Simulation summary

compound & symmetry & case & observed & method & remark & result \\
\hline
filled skutterudite CaFe$_4$P$_{12}$ & - & - & - & r²SCAN & - & mean Bader basin volume (Ca) 11.9 Å³; mean Bader basin volume (Fe) 10.1 Å³; mean Bader basin volume (P) 15.3 Å³ \\
La$_2$AuZnSi$_2$ & P$\bar{6}$m2, hexagonal & - & - & HSE & doubtful: it includes the strain energy of another functional's geometry & formation energy -0.80 eV/atom \\
Ta3MoSi2 & Fmm2 & - & - & MACE-MPA-0 (machine-learned potential) & - & shear modulus (Hill average) 109.0 GPa; Young's modulus (Hill average) 286.7 GPa; Poisson's ratio (Hill average) 0.315; longitudinal speed of sound in a polycrystal 5.705 km/s; transverse speed of sound in a polycrystal 2.965 km/s; elastic Debye temperature 396.1 K \\
ordered Ga$_{0.5}$Al$_{1.5}$O$_3$ & P$\bar{1}$, triclinic & Al self-interstitial ($\mathrm{Al_{i}}$) & - & HSE & - & transition level above valence band (+3/+1) 3.97 eV; transition level below conduction band (+3/+1) 1.83 eV \\
ZnAs$_2$ (zinc diarsenide) & P4$_3$2$_1$2, tetragonal & As vacancy ($\mathrm{V_{As}}$), site 8b at 0.0 0.98 0.87 & - & r²SCAN with HSE06 band edges & - & zero phonon line (hole capture at charge -1) 0.96 eV; relaxation energy (hole capture at charge -1) 0.30 eV; mean phonon energy (hole capture at charge -1) 12 meV; lower bound on the Huang Rhys factor (hole capture at charge -1) 26.2; classical barrier to nonradiative capture (hole capture at charge -1) 0.35 eV; emission peak if radiative (hole capture at charge -1) 0.66 eV \\
BaFeZnF$_6$ & P312, trigonal & - & - & rMS-RPBEl & - & volume 16.7 Å³/atom \\
NbCrB$_3$ & Cmcm, orthorhombic & - & - & r²SCAN & - & formation energy -0.62 eV/atom \\
LaIr$_3$Ge$_2$ & P6/mmm, hexagonal & - & - & r²SCAN & - & states at Fermi level with spin-orbit coupling 0.23 per eV per atom \\
CuAg$_5$ & Cm, monoclinic & - & - & r²SCAN & - & calculated band gap 0.00 eV \\
Cd$_2$Ru(CN)$_6$ (cadmium hexacyanoruthenate(II)) & P$\bar{3}$1m, trigonal & at 300 K & - & r²SCAN & - & cubic forces at classical thermal displacements percent of harmonic 15 \\
RbYS$_2$ & R$\bar{3}$m, rhombohedral & - & - & r²SCAN+rVV10 & - & electrons per atom (filled shells, Rb 4p) 6.0; band centre from the valence band top (filled shells, Rb 4p) -10.10 eV; electrons per atom (filled shells, Y 4d) 1.7; electrons per atom (filled shells, S 3p) 5.0; band centre from the valence band top (filled shells, S 3p) -1.39 eV \\
PtIrTe4 & P2/m & - & - & r²SCAN+rVV10 & - & elastic constant (C44) 49.7 GPa; elastic constant (C55) 29.0 GPa; elastic constant (C66) 28.7 GPa; elastic constant (C15) 2.3 GPa; elastic constant (C25) -11.0 GPa; elastic constant (C35) 13.4 GPa \\
C17H15BrF3NO3 & P21 & - & - & r²SCAN+rVV10 & - & energy above hull 338 meV/atom; cohesive energy 4.87 eV/atom; density 1.67 g/cm³ \\
CaCu$_2$Si & R$\bar{3}$m, rhombohedral & - & - & HSE & doubtful: it includes the strain energy of another functional's geometry & formation energy -0.29 eV/atom \\
NdScGe & I4/mmm, tetragonal & - & - & r²SCAN & 4f moments left out & log moment slope with log volume 0.12; hydrostatic bulk modulus 71.1 GPa \\
Y$_2$O$_2$Se (yttrium oxyselenide) & I4/mmm, tetragonal & - & - & r²SCAN+rVV10 & - & density 5.51 g/cm³; energy above competing phases 45 meV/atom; cohesive energy 6.84 eV/atom \\
Cs$_2$Cd(SeO$_3$)$_2$ & R$\bar{3}$m, rhombohedral & - & - & r²SCAN & - & shear modulus 19.7 GPa; Young's modulus 51.3 GPa; Poisson ratio 0.30; density 5.09 g/cm³; hydrostatic bulk modulus 39.9 GPa; universal anisotropy index 1.1 \\
hexagonal molybdenum ditelluride (0001)/cubic rubidium oxide (111) heterojunction & - & - & - & r²SCAN+rVV10 with HSE06 band edges & - & valence offset (film less substrate) -0.269 eV; conduction offset (film less substrate) -1.81 eV \\
Rb$_2$Gd$_2$TeS$_3$ & P3m1, trigonal & - & - & r²SCAN+rVV10 & - & hole mass (in the ab plane) 0.56 m_e \\
Sr$_2$ZnBiSb & Cmc2$_1$, orthorhombic & - & - & r²SCAN+rVV10 shifted to the HSE06 gap & - & refractive index at long wavelengths 3.41; electronic permittivity 11.7; refractive index at 589 nm 4.16; birefringence at long wavelengths 0.086; birefringence at 589 nm 0.543; onset of direct absorption at 1 per μm 0.78 eV \\
rutile TiO2 & P42/mnm & - & smallest direct gap = 3.2 eV (rutile) & B3LYP & - & calculated least direct gap 3.66 eV \\
La$_8$Si$_5$Bi & I$\bar{4}$, tetragonal & - & - & r²SCAN & metallic, and in good metals electrons carry most of the heat & bulk over shear modulus 1.78; longitudinal sound speed 3.96 km/s; transverse sound speed 2.24 km/s; mean sound speed 2.49 km/s; Debye temperature 239 K; minimum lattice thermal conductivity 0.49 W/(m K) \\
CuC2S2O6F6 & P-1 & (111) surface, ending in CS over OF & - & r²SCAN+rVV10 & - & tensile surface stress averaged over directions 0.4 N/m \\
Y$_2$SnN & P6$_3$/mmc, hexagonal & - & - & r²SCAN & - & unscreened plasma energy of free electrons 3.85 eV; least unscreened plasma energy over polarisations 1.75 eV; lowest plasmon 8.13 eV; plasmonic quality −ε1/ε2 at 633 nm 0.11; sunlight absorbed by an opaque piece 45 % \\